DFT results

| Formula | Symmetry | Functional | Remark | Result |
|---|---|---|---|---|
| YCuSe$_{2}$ | C2/m | PET-OMAD-S (machine-learned potential) | - | conventional cell volume 356.0 Å³; number of formula units Z 4; volume per atom 22.25 Å³ |
| Zn$_{2}$MnTa$_{2}$O$_{8}$ | C2/c | r²SCAN+U | - | conventional cell volume 599.6 Å³; number of atoms in the cell 52 |
| Cs4GaB3Se12 | P1 | PBE | - | conventional cell volume (20 atoms) 638.8 Å³; volume per atom 31.94 Å³ |
| Cd$_{2}$TeI$_{2}$ | I$\bar{4}$m2 | r²SCAN+rVV10 | - | conventional cell volume (10 atoms) 386.1 Å³ |
| δ′-SrSiO3 | P21/c | r2SCAN | - | conventional cell volume (40 atoms) 546.4 Å³ |
| Ti$_{5}$NbZn$_{6}$ | Immm | r2SCAN | doubtful | conventional cell volume (24 atoms) 369.3 Å³ |
| La$_{2}$Y | Immm | r2SCAN | - | conventional cell volume 213.7 Å³; number of formula units Z 2; volume per atom 35.62 Å³ |
| W$_{2}$CoIn | I4/mmm | r2SCAN | - | conventional cell volume (16 atoms) 266.6 Å³ |
| Ag$_{2}$Zn$_{8}$Al$_{3}$ | P2/m | r2SCAN | - | conventional cell volume 207.3 Å³; number of formula units Z 1 |
| Fe3SeO6 | R3 | PBEsol | - | conventional cell volume (hexagonal axes) 318.7 Å³; number of atoms in the cell 30 |
| Sc2Ni4AlGe3 | P-4m2 | r2SCAN | - | conventional cell volume 146.9 Å³; number of formula units Z 1; volume per atom 14.69 Å³ |
| Fe$_{2}$AuGa | Fm$\bar{3}$m | PBEsol | - | conventional cell volume (Z = 4) 213.6 Å³ |
| CsCl-type titanium aluminide | - | MEAM (force field) | - | conventional cell volume (Z = 1) 33.80 Å³ |
| mercury telluride | Pnma | PET-OMat-S+D3(BJ) (machine-learned potential) | - | conventional cell volume (8 atoms) 256.4 Å³ |
| strontium bromide | P4$_{2}$/mnm | rev-vdW-DF2 | - | conventional cell volume (6 atoms) 232.8 Å³ |
| Cu$_{5}$Sn$_{2}$Te$_{7}$ | C2 | r2SCAN | - | conventional cell volume (Z = 2) 784.8 Å³ |
| Hf$_{5}$Sn$_{3}$B$_{4}$N$_{4}$ | Cm | PBEsol | - | conventional cell volume (32 atoms) 451.1 Å³ |
| Mo$_{2}$S$_{2}$SeTe | P3m1 | PBE+D3(BJ) | - | conventional cell volume 116.0 Å³; number of formula units Z 1 |
| CuBiHfS$_{4}$ | Imma | r²SCAN+rVV10 | - | conventional cell volume (Z = 4) 611.2 Å³; volume per atom 21.83 Å³ |
| K$_{2}$C$_{8}$Br | R$\bar{3}$m | r2SCAN | - | conventional cell volume (hexagonal axes, 33 atoms) 566.6 Å³ |
| RuSi$_{2}$ | Fm$\bar{3}$m | SCAN | - | conventional cell volume (Z = 4) 178.1 Å³ |
| Hf2Al | P63/mmc | r2SCAN | - | conventional cell volume (Z = 2) 118.3 Å³ |
| CuSbS2 | R3m | PBE | - | conventional cell volume (hexagonal axes, Z = 3) 269.7 Å³; volume per atom 22.48 Å³ |
| TaTiRu$_{2}$ | Pmma | PBEsol | - | conventional cell volume 120.2 Å³; number of atoms in the cell 8 |